Simulation summary

Formula & Method & Remark & Result \\
\hline
Pnma GeS(100) on P21/c Ba3As14(001) & r²SCAN+rVV10 with HSE06 band edges & - & hole barrier from GeS into Ba$_{3}$As$_{14}$ 1.08 eV; electron barrier from Ba$_{3}$As$_{14}$ into GeS 1.01 eV \\
film of tetragonal Ca$_{4}$As$_{2}$O(101) on trigonal Mg$_{3}$Sb$_{2}$(10$\bar{1}$1) & r²SCAN+rVV10 with HSE06 band edges & - & hole barrier from Ca$_{4}$As$_{2}$O into Mg$_{3}$Sb$_{2}$ -0.900 eV; electron barrier from Mg$_{3}$Sb$_{2}$ into Ca$_{4}$As$_{2}$O 0.441 eV \\
film of tetragonal Ca$_{2}$ZnN$_{2}$(110) on orthorhombic Rb$_{2}$S$_{3}$(110) & r²SCAN+rVV10 with HSE06 band edges & - & hole barrier from Ca$_{2}$ZnN$_{2}$ into Rb$_{2}$S$_{3}$ 0.75 eV; electron barrier from Rb$_{2}$S$_{3}$ into Ca$_{2}$ZnN$_{2}$ -0.05 eV \\
film of orthorhombic BaCeO$_{3}$(010) on tetragonal ZnAl$_{2}$Te$_{4}$(100) & r²SCAN+rVV10 with HSE06 band edges & - & hole barrier from BaCeO$_{3}$ into ZnAl$_{2}$Te$_{4}$ 1.24 eV; electron barrier from ZnAl$_{2}$Te$_{4}$ into BaCeO$_{3}$ 2.94 eV \\
film of SiO$_{2}$(100) (P4$_{1}$2$_{1}$2) on orthorhombic PbZrO$_{3}$(100) & r²SCAN+rVV10 with HSE06 band edges & - & hole barrier from SiO$_{2}$ into PbZrO$_{3}$ -3.80 eV; electron barrier from PbZrO$_{3}$ into SiO$_{2}$ 0.224 eV \\
film of tetragonal AgAlTe$_{2}$(110) on cubic InAs(110), lattice match 2 & r²SCAN+rVV10 with HSE06 band edges & this method missed its lab check & hole barrier from AgAlTe$_{2}$ into InAs -0.24 eV; electron barrier from InAs into AgAlTe$_{2}$ 1.43 eV \\
film of cubic SrSe(100) on cubic Si(100) & r²SCAN+rVV10 with HSE06 band edges & - & hole barrier from SrSe into Si -1.50 eV; electron barrier from Si into SrSe 0.324 eV \\
film of orthorhombic SrCaGe(100) on cubic HoAuSn(100) & r²SCAN+rVV10 with HSE06 band edges & 4f levels left out & hole barrier from SrCaGe into HoAuSn -0.31 eV; electron barrier from HoAuSn into SrCaGe 0.51 eV \\